r2SCAN+rVV10 gives interstitial Ag in Mg4Cd10SnTe16 in I-42m a binding energy of one added Ag atom of 0.32 eV, a volume that one added Ag atom takes up of 31.1 Å³ and a change of the cell's net moment with one Ag atom added of 1 μB.